Calculated properties

PBE+D3(BJ) run on Hf2Se3S in Cm finished: volume of the unit cell = 283.0 Å³, number of formula units Z = 2, volume per atom = 23.58 Å³
RPBE run on tungstic oxide in Pm-3m finished: volume of the unit cell = 57.18 Å³, number of formula units Z = 1, volume per atom = 14.30 Å³
DFT-r2SCAN run on Fe5Ni2 in C2/m finished: volume of the unit cell = 161.7 Å³, number of atoms in the cell = 14, volume per atom = 11.55 Å³
MACE-MPA-0 (machine-learned potential) run on chalcopyrite AGS finished: volume of the unit cell (Z = 4) = 355.6 Å³
r²SCANh run on SrHfTa2O6 in Pmmm finished: volume of the unit cell = 510.4 Å³, number of formula units Z = 4, volume per atom = 12.76 Å³
DFT-PBE run on CsScO2 in P6_3mc finished: volume of the unit cell (Z = 4) = 385.8 Å³
DFT-HSE06 run on iron sesquioxide in P-6m2 finished: volume of the unit cell = 326.0 Å³, number of atoms in the cell = 20, volume per atom = 16.30 Å³
DFT-r2SCAN run on magnesium aluminium oxide in I-42d finished: volume of the unit cell = 1089 Å³, number of formula units Z = 12
DFT-r2SCAN run on YNiRh2B in P4/mmm finished: volume of the unit cell (Z = 1) = 69.55 Å³, volume per atom = 13.91 Å³
DFT-r2SCAN run on La2PaO3Te2 in P4/nmm finished: volume of the unit cell = 349.9 Å³, number of atoms in the cell = 16, volume per atom = 21.87 Å³
DFT-HSE06 run on ScSeS in P-1 finished: volume of the unit cell (Z = 2) = 128.5 Å³
DFT-PBEsol run on rock-salt yttrium monoantimonide finished: volume of the unit cell = 229.0 Å³, number of atoms in the cell = 8
r²SCAN+rVV10 run on Li2SrCaBr6 in R3 finished: volume of the unit cell (hexagonal axes) = 850.5 Å³, number of atoms in the cell = 30
DFT-r2SCAN run on CaZn2Ga3 in P6/mmm finished: volume of the unit cell = 111.8 Å³, number of atoms in the cell = 6
vdW-DF3-opt2 run on wurtzite cuprous hydride finished: volume of the unit cell (Z = 2) = 32.00 Å³
DFT-r2SCAN run on Ni2ZnGa in Fm-3m finished: volume of the unit cell (Z = 4) = 187.7 Å³
MACE-MPA-0 (machine-learned potential) run on LiCuTa2O6 in R32 finished: volume of the unit cell (hexagonal axes, 30 atoms) = 336.6 Å³
DFT-PBEsol run on MnFe5GeGa in Amm2 finished: volume of the unit cell (Z = 2) = 182.9 Å³, volume per atom = 11.43 Å³
DFT-r2SCAN run on CuPdO2 in Pmna finished: volume of the unit cell (8 atoms) = 92.48 Å³, volume per atom = 11.56 Å³
r²SCAN+rVV10 run on Mg5Sn3Si2P10 in I-4 finished: volume of the unit cell = 1850 Å³, number of atoms in the cell = 80, volume per atom = 23.12 Å³
r²SCAN+rVV10 run on NbCo2As3 in P2_1/c finished: volume of the unit cell = 366.0 Å³, number of atoms in the cell = 24
DFT (LDA) run on Ti4RuPd in P4/mmm finished: volume of the unit cell = 87.96 Å³, number of formula units Z = 1
rev-vdW-DF2 run on PdPbI6 in R-3m finished: volume of the unit cell (hexagonal axes) = 979.9 Å³, number of formula units Z = 3, volume per atom = 40.83 Å³
DFT-r2SCAN run on ordered MgTe0.75Se0.25 in P-4m2 finished: volume of the unit cell (8 atoms) = 254.1 Å³
DFT-r2SCAN run on InNbF6 in R-3 finished: volume of the unit cell (hexagonal axes, Z = 3) = 457.2 Å³, volume per atom = 19.05 Å³
rev-vdW-DF2 run on TiGePo in P4/nmm finished: volume of the unit cell = 134.6 Å³, number of atoms in the cell = 6
SCAN run on Mg3In2 in P-3m1 finished: volume of the unit cell = 122.9 Å³, number of formula units Z = 1
DFT-PBEsol run on MgCd3O4 in Pm-3m finished: volume of the unit cell = 99.20 Å³, number of formula units Z = 1
DFT (LDA) run on Al2InP3 in P3m1 finished: volume of the unit cell (Z = 1) = 129.1 Å³
DFT (LDA) run on TlVC2 in R3m finished: volume of the unit cell (hexagonal axes) = 168.5 Å³, number of atoms in the cell = 12
DFT-r2SCAN run on Fe3Ir in P-6m2 finished: volume of the unit cell (4 atoms) = 51.64 Å³
DFT-r2SCAN run on Al2Si2O7 in C2/c finished: volume of the unit cell (Z = 4) = 462.9 Å³